Calculated properties

r2SCAN predicts that MgScN (No. 156) has a crystal density of 3.01 g/cc, a decomposition energy ΔEd (compound minus competing phases) of 195 meV per atom, a cohesive energy of the solid of 4.77 eV/atom and a total density of states (TDOS) at EF of 0.22 per eV per atom.

r2SCAN and r2SCAN+rVV10 predicts that In(TeO3)Br (No. 14) has a static εr of 13.3.

r2SCAN+rVV10 predicts that Ce(H2PO2)3·H2O (P-1) has a single-crystal elastic constant C45 of -2.5 GPa, a single-crystal elastic constant C46 of 0.4 GPa and a single-crystal elastic constant C56 of 0.3 GPa.

r2SCAN gives PbTiV2O8 (Cc) a 6s orbital population per Pb atom (occupied states) of 1.9, a Pb 6s-band center vs. VBM (occupied states) of -5.01 eV, a 6p orbital population per Pb atom (occupied states) of 0.7, a Pb 6p-band center vs. VBM (occupied states) of -3.04 eV, a 3d orbital population per Ti atom (occupied states) of 1.9 and a Ti 3d-band center vs. VBM (occupied states) of -3.46 eV.

r2SCAN predicts that Y8RhZn2 (No. 12) has a mean Y Bader volume of 22.0 Å3, a mean Rh Bader volume of 43.0 Å3 and a mean Zn Bader volume of 37.2 Å3.

r2SCAN gives CdTi2Se4 (C2/m) a crystal density of 5.64 g/cc, a decomposition energy ΔEd (compound minus competing phases) of 48 meV per atom, a cohesive energy of the solid of 4.08 eV/atom and a total density of states (TDOS) at EF of 0.24 per eV per atom.

r2SCAN predicts that LaRu3Ga2 (No. 191) has a T_Curie of 450 K, a magnetic ordering temperature in the mean-field approximation of 711 K, a ΘCW of 711 K and a magnon bandwidth of 799 meV.

r2SCAN predicts that Ta5Nb7 (No. 65) has a density of electronic states at εF of 1.35 per eV per atom.

PBEsol gives HfTaW2C4 (No. 12) a formation energy per atom of -0.40 eV/atom.

rMS-RPBEl gives ordered CaAl1.5In0.5O4 (No. 6) an average electron effective mass of 0.41 mₑ.

evGW0@PBEsol gives Ta2NbSe6H3 (No. 8) a calculated band gap of 2.36 eV.

HSE06 gives K2BiScTe4 (No. 10) a calculated band gap of 2.14 eV.

r2SCAN+rVV10 shifted to the HSE06 gap predicts that C16H12Br2CuN2O2 (P-1) has an energy at which direct absorption first reaches 1 per micrometre of 3.22 eV, a calculated absorption threshold measured from the band-gap energy of 0.44 eV, an energy at which direct absorption first reaches 10 per micrometre of 3.59 eV, an absorption coefficient at 589 nm from direct transitions of 0.00 per μm and an ideal solar cell efficiency for a 0.5 μm thick absorber with direct absorption only of 3.3 %.

r2SCAN gives La4RhInGe4 (C2/m) a single-crystal elastic constant C46 of -0.5 GPa.

WC predicts that Ta3W2Ru (No. 123) (remark: doubtful: it includes the strain energy of another functional's geometry) has a formation energy per atom of -0.22 eV/atom.

r2SCAN gives dysprosium tantalate (No. 15) an average Bader charge of Dy of 2.27 e, an average Bader charge of Ta of 2.95 e and an average Bader charge of O of -1.31 e.